DFT results

BiIn$_{3}$S$_{4}$ [Cc, No. 9]
functional: HSE06 + SOC
intrinsic thermopower along the most conductive direction at 600 K: -755 μV K⁻¹
intrinsic thermopower along the most conductive direction at 900 K: -550 μV K⁻¹
intrinsic thermopower along the second most conductive direction at 600 K: -629 μV K⁻¹
intrinsic thermopower along the second most conductive direction at 900 K: -477 μV K⁻¹
intrinsic Seebeck coefficient along the least conductive principal axis at 600 K: -734 μV K⁻¹
intrinsic Seebeck coefficient along the least conductive principal axis at 900 K: -540 μV K⁻¹

CaYAgSe$_{3}$ [P2$_{1}$/m, No. 11]
functional: r²SCAN + SOC
remark: The undoped crystal's own electrons and holes change the coefficient by 10 μV/K or more up to 10¹⁸ per cm³ at 900 K, and the second set's often at heavier doping and lower temperature too. Those values hang on the gap, and on giving electrons and holes the same relaxation time. r2SCAN usually makes a gap too narrow. HSE06 gives these bands a gap of 1.52 eV
intrinsic thermopower along the most conductive direction at 600 K: 47 μV K⁻¹
intrinsic thermopower along the most conductive direction at 900 K: -6 μV K⁻¹
intrinsic thermopower along the second most conductive direction at 600 K: -808 μV K⁻¹
intrinsic thermopower along the second most conductive direction at 900 K: -607 μV K⁻¹
intrinsic Seebeck coefficient along the least conductive principal axis at 600 K: -733 μV K⁻¹
intrinsic Seebeck coefficient along the least conductive principal axis at 900 K: -434 μV K⁻¹

Ag$_{3}$SnP$_{7}$ [P2$_{1}$/m, No. 11]
functional: HSE06 + SOC
600 K thermoelectric power (TEP) without doping: -209 μV K⁻¹
900 K thermoelectric power (TEP) without doping: -127 μV K⁻¹

BaCaTe2 [R-3m]
functional: HSE06 + SOC
900 K thermoelectric power (TEP) without doping: -281 μV K⁻¹

BaAu$_{2}$SnSe$_{3}$S [P1, No. 1]
functional: HSE06 + SOC
900 K thermoelectric power (TEP) without doping: 122 μV K⁻¹

Ca$_{3}$Te$_{2}$S [P$\bar{3}$m1, No. 164]
functional: HSE06 + SOC
intrinsic c-axis thermopower at 900 K: -890 μV K⁻¹

CuMg$_{2}$InSe$_{4}$ [Cm, No. 8]
functional: r²SCAN + SOC
remark: The undoped crystal's own electrons and holes change the coefficient by 10 μV/K or more up to 10¹⁸ per cm³ at 300 K, up to 10¹⁹ at 600 K and up to 10²⁰ at 900 K, and the second set's often at heavier doping and lower temperature too. Those values, of which some even have their sign reversed, hang on the gap, and on giving electrons and holes the same relaxation time. r2SCAN usually makes a gap too narrow. HSE06 gives these bands a gap of 1.02 eV
intrinsic thermopower along the most conductive direction at 300 K: -146 μV K⁻¹
intrinsic thermopower along the most conductive direction at 600 K: -61 μV K⁻¹
intrinsic thermopower along the most conductive direction at 900 K: -45 μV K⁻¹
intrinsic thermopower along the second most conductive direction at 300 K: -408 μV K⁻¹
intrinsic thermopower along the second most conductive direction at 600 K: -233 μV K⁻¹
intrinsic thermopower along the second most conductive direction at 900 K: -187 μV K⁻¹

SrWON$_{2}$ [P1, No. 1]
functional: HSE06 + SOC
intrinsic thermopower along the most conductive direction at 900 K: -373 μV K⁻¹
intrinsic thermopower along the second most conductive direction at 900 K: -568 μV K⁻¹
intrinsic Seebeck coefficient along the least conductive principal axis at 900 K: 874 μV K⁻¹

CdIn$_{2}$SiAs$_{4}$ [I$\bar{4}$2m, No. 121]
functional: HSE06 + SOC
thermopower S (undoped, a direction, 600 K): -606 μV K⁻¹
thermopower S (undoped, a direction, 900 K): -399 μV K⁻¹
intrinsic c-axis thermopower at 600 K: -562 μV K⁻¹
intrinsic c-axis thermopower at 900 K: -359 μV K⁻¹

Sc2S3 [P-1]
functional: r²SCAN + SOC
intrinsic thermopower along the second most conductive direction at 900 K: 64 μV K⁻¹
intrinsic Seebeck coefficient along the least conductive principal axis at 900 K: 857 μV K⁻¹

Sr$_{2}$Pb [Pnma, No. 62]
functional: HSE06 + SOC
Seebeck coefficient along b at zero doping and T = 600 K: -192 μV K⁻¹
Seebeck coefficient along b at zero doping and T = 900 K: -233 μV K⁻¹

BaCaSi [Pnma, No. 62]
functional: r²SCAN + SOC
remark: The undoped crystal's own electrons and holes change the coefficient by 10 μV/K or more up to 10¹⁹ per cm³ at 600 K and up to 10²⁰ at 900 K, and the second set's often at heavier doping and lower temperature too. Those values, of which some even have their sign reversed, hang on the gap, and on giving electrons and holes the same relaxation time. r2SCAN usually makes a gap too narrow. HSE06 gives these bands a gap of 0.68 eV
300 K thermoelectric power (TEP) without doping: -366 μV K⁻¹
600 K thermoelectric power (TEP) without doping: -217 μV K⁻¹
900 K thermoelectric power (TEP) without doping: -176 μV K⁻¹